First-principles data

Crystal  Symmetry  Functional  Result
cubic perovskite barium zirconate  -  rev-vdW-DF2  volume of the conventional unit cell 74.35 Å³; number of formula units Z 1
Ru2Pt  C2/m  PBEsol  volume of the conventional unit cell 166.3 Å³; number of atoms in the cell 12
AuNb₂Ta₂  C2/m  HISS  volume of the conventional unit cell (Z = 2) 178.0 Å³
Mo₂Nb₂O₁₁  C2  r2SCAN  volume of the conventional unit cell (Z = 2) 471.3 Å³
Pb2MgSeTe2  I4/mmm  PET-OMat-S (machine-learned potential)  volume of the conventional unit cell 381.4 Å³; number of formula units Z 2
La₄SeO  Cm  PBEsol  volume of the conventional unit cell (Z = 4) 698.3 Å³
C₂N₂O₃  Pnma  rVV10  volume of the conventional unit cell (Z = 4) 384.8 Å³; volume per atom 13.74 Å³
Ti2Al3C4  P63/mmc  r2SCAN  volume of the conventional unit cell (Z = 2) 193.5 Å³; volume per atom 10.75 Å³
stannite CFTS  -  PBE  volume of the conventional unit cell (Z = 2) 321.5 Å³
Ba4I5Cl3  Pm  LDA  volume of the conventional unit cell 416.5 Å³; number of formula units Z 1
Al₂Ni₆B  Fm-3m  r2SCAN  volume of the conventional unit cell 382.7 Å³; number of atoms in the cell 36
Ba2SrSTeSe  Pm  SevenNet-0 (machine-learned potential)  volume of the conventional unit cell 434.6 Å³; number of atoms in the cell 12
AgPb  Pm-3m  vdW-DF-C09  volume of the conventional unit cell 46.25 Å³; number of formula units Z 1
B2 RuHf  -  CHGNet 0.3.0 (machine-learned potential)  volume of the conventional unit cell (Z = 1) 34.23 Å³
palmierite-type Sr₃P₂O₈  -  PBEsol  volume of the conventional unit cell (hexagonal axes) 493.9 Å³; number of formula units Z 3; volume per atom 12.66 Å³
In₅N₄Sb  R3m  PBEsol  volume of the conventional unit cell (hexagonal axes) 552.4 Å³; number of formula units Z 3
Sr3Fe2O5  Immm  r2SCAN+U  volume of the conventional unit cell (20 atoms) 291.2 Å³
monoclinic bismuth antimonate  -  PBE  volume of the conventional unit cell (Z = 4) 332.6 Å³
Ta₇ZrSi₈  Pmmm  MACE-MPA-0 (machine-learned potential)  volume of the conventional unit cell 252.4 Å³; number of atoms in the cell 16; volume per atom 15.78 Å³
LiBC2  Cmcm  r2SCAN  volume of the conventional unit cell 262.4 Å³; number of atoms in the cell 32
TaTlO₃  Pm-3m  PBEsol  volume of the conventional unit cell 65.60 Å³; number of atoms in the cell 5
Zn₂Ir₃La  P6/mmm  PBE  volume of the conventional unit cell 106.7 Å³; number of atoms in the cell 6; volume per atom 17.78 Å³
Th₃La₂BSb₃  P6₃/mcm  r2SCAN  volume of the conventional unit cell 511.2 Å³; number of formula units Z 2; volume per atom 28.40 Å³
LiRu16Zn2Al  C2/m  r2SCAN  volume of the conventional unit cell (Z = 4) 1086 Å³
Sn₃SrBaO₈  Cm  N12  volume of the conventional unit cell (Z = 2) 400.8 Å³; volume per atom 15.42 Å³
L12-ordered PtFe₃  -  EAM (force field)  volume of the conventional unit cell (4 atoms) 47.73 Å³
CuNi5Se8  F-43m  r2SCAN  volume of the conventional unit cell (Z = 4) 1006 Å³
Ga₄P₂AsSb  Cm  GFN1-xTB (tight binding)  volume of the conventional unit cell 388.8 Å³; number of formula units Z 2; volume per atom 24.30 Å³
Zr2NbCo2  Immm  PET-OMat-S (machine-learned potential)  volume of the conventional unit cell 171.4 Å³; number of atoms in the cell 10; volume per atom 17.14 Å³
Cu₂WTi  Pmm2  optB86b-vdW  volume of the conventional unit cell 56.12 Å³; number of formula units Z 1; volume per atom 14.03 Å³
Ni₂TiHfSiGe  Cm  PBEsol  volume of the conventional unit cell 362.2 Å³; number of formula units Z 4; volume per atom 15.09 Å³
β′-ZnAu  -  PBEsol  volume of the conventional unit cell 30.64 Å³; number of atoms in the cell 2